DFT results

r2SCAN meta-GGA gives lithium titanyl arsenate (LiTiO(AsO4)) (#62) a specific heat at constant volume at 298 K of 0.685 J/g·K.

r2SCAN meta-GGA gives ν-europium borate a formation energy from the elements of -2.99 eV per atom.